Computed values

CrAlPr2O6 in R-3 by r2SCAN (remark: 4f moments left out) → total magnetic moment 0.00 μB/formula unit
Sc3MnRb3Te8 in R-3m by r²SCAN+rVV10 → total magnetic moment 3.32 μB/formula unit
VLaON2 in Pma2 by r²SCAN+D4 → total magnetic moment 0.00 μB/formula unit
CoGa2O4 in Fd-3m by r2SCAN → total magnetic moment 0.00 μB/formula unit
Hf2MnCuF11 in C2/m by PBE+U (remark: another spin order may be lower) → total magnetic moment 5.00 μB/formula unit
GaEu3P3 in Cmce by PBE+U → total magnetic moment 21.0 μB/formula unit
PtTmOS2Cl in P-3m1 by r²SCAN+rVV10 (remark: 4f moments left out) → total magnetic moment 0.00 μB/formula unit
GaAlNp in P6/mmm by TM (remark: doubtful; another spin order may be lower) → total magnetic moment 0.75 μB/formula unit
CsGdCdS3 in Cmcm by r²SCAN+rVV10 → total magnetic moment 0.00 μB/formula unit
Ca2Ag3Al14 in R-3m by r2SCAN → total magnetic moment 0.00 μB/formula unit
Ag2Pd5Hf13 in P4/mmm by r2SCAN (remark: the magnetic order is undecided) → total magnetic moment 0.92 μB/formula unit
Ga5AuBa5 in P-6m2 by r2SCAN → total magnetic moment 0.00 μB/formula unit
Zr4P3Te2 in R3m by r²SCAN+rVV10 → total magnetic moment 0.00 μB/formula unit
SiB6S4 in P-3m1 by r2SCAN → total magnetic moment 0.00 μB/formula unit
Sn2Cd3Ni6 in C2/m by r2SCAN → total magnetic moment 0.00 μB/formula unit
HfFe4Au in F-43m by HISS → total magnetic moment 10.73 μB/formula unit
CoWB in Pnma by r2SCAN → total magnetic moment 0.00 μB/formula unit
LiFePO5H in P-1 by r²SCAN+U → total magnetic moment 0.00 μB/formula unit
Cu5MnO4 in P-1 by r²SCAN+U → total magnetic moment 0.00 μB/formula unit
Ca2N in R-3m by PBEsol → total magnetic moment 0.00 μB/formula unit
LaBa2SbO6 in R-3 by HSE06 → total magnetic moment 0.00 μB/formula unit
BaCaH6N2 in Pm by r2SCAN → total magnetic moment 0.00 μB/formula unit
LuNa2IO6 in R3 by PBE → total magnetic moment 0.00 μB/formula unit
NiFe2Si in F-43m by r2SCAN → total magnetic moment 5.43 μB/formula unit